Simulation summary

formula, space group, case, measured, functional, remark, highest zone-center phonon [cm-1]
Al5AsSb4, R3m, +3% uniaxial strain along [1-100], -, DFT-PBEsol, without LO-TO splitting, 350
PtSnS3Se, #8, +3% uniaxial strain along [001], -, MACE-MPA-0+D3(BJ) (machine-learned potential), without LO-TO splitting, 324
Ba4Se2BrCl3, Cm, -, -, DFT (r2SCAN), without LO-TO splitting, 178
MoBr6, #162, -, -, rVV10, without LO-TO splitting, 218
LiCaGaF6, P-31c, -, -, DFT (r2SCAN), without LO-TO splitting, 587
Ta4AlC3, P63/mmc, -, "highest zone-centre phonon = 685 cm⁻¹ (α, highest Raman-active mode, E1g, Raman spectroscopy)", DFT (LDA), without LO-TO splitting, 738
Sn2ZrS5Se, #156, +1.6% biaxial strain in the (0001) plane, -, HSE06+D3(BJ), without LO-TO splitting, 358
CdPb4Te5, #12, -, -, GFN1-xTB (tight binding), without LO-TO splitting, 152